Simulation summary

With HSE06 + spin-orbit coupling, we obtain for conduction-band electrons in ScAgBaF6 (No. 163) a Seebeck coefficient at 300 K and a carrier concentration of 1e+18 cm⁻³ of -435 μV/K, a Seebeck coefficient at 300 K and a carrier concentration of 1e+19 cm⁻³ of -242 μV/K and a Seebeck coefficient at 300 K and a carrier concentration of 1e+20 cm⁻³ of -84 μV/K. With r2SCAN + spin-orbit coupling, we obtain for p-type transport in SrBi2Ta2O9 (SBT) (No. 41) a Seebeck coefficient at 300 K and a carrier concentration of 1e+18 cm⁻³ of 748 μV/K, a Seebeck coefficient at 300 K and a carrier concentration of 1e+19 cm⁻³ of 550 μV/K, a Seebeck coefficient at 300 K and a carrier concentration of 1e+20 cm⁻³ of 353 μV/K and a Seebeck coefficient at 300 K and a carrier concentration of 1e+21 cm⁻³ of 161 μV/K.